DFT results

| Crystal | Space group | Method | Remark | Result |
|---|---|---|---|---|
| VMoN | Imma | HSE06 | - | conventional cell volume (12 atoms) 130.7 Å³ |
| pyrite-type MgSe₂ | Pa3̄ | r2SCAN+rVV10 | - | unit cell volume 267.4 Å³; number of atoms in the cell 12 |
| Fe₃Pt₁₂Al | P4/mmm | r2SCAN | not the ground state | cell volume (16 atoms) 235.8 Å³ |
| ZnTe | R3m | PBEsol | - | unit cell volume (hexagonal axes, 36 atoms) 1007 Å³ |
| GdNi₂Si₃ | P6/mmm | PET-OMat-S (machine-learned potential) | - | volume of the conventional unit cell (Z = 1) 85.94 Å³ |
| Sc₅Co₄Si₁₀ | P4/mbm | r2SCAN | - | cell volume V 558.6 Å³; number of atoms in the cell 38; volume per atom 14.70 Å³ |
| Te2AsPCl2 | Pm | PBEsol+D3 | - | unit cell volume 149.9 Å³; number of atoms in the cell 6; volume per atom 24.98 Å³ |
| Zr₃Pt₃AlGa₂ | Amm2 | PET-OMAD-S (machine-learned potential) | - | unit cell volume 311.4 Å³; number of formula units Z 2 |